DFT-r2SCAN predicts that TiZn7 (space group Fm-3m) has a bulk modulus of 97 GPa. r2SCAN+rVV10 predicts that HoOBr (space group R-3m) has a bulk modulus of 44 GPa. DFT-r2SCAN predicts that Ti8Si (space group I4/mmm) has a colour CIELAB (L*) of 77, a colour CIELAB (a*) of 2, a colour CIELAB (b*) of -1 and a colour CIELAB (C*) of 2. r2SCAN+U shifted to the HSE06 gap predicts that LiTiSi2O6 pyroxene has an onset of direct absorption at 1 per μm of 2.94 eV, a theoretical onset above band gap of 0.03 eV, an onset of direct absorption at 10 per μm of 6.29 eV, a direct absorption at 589 nm of 0.00 per μm and an efficiency of an ideal solar cell 0.5 μm thick by direct absorption of 4.3 %.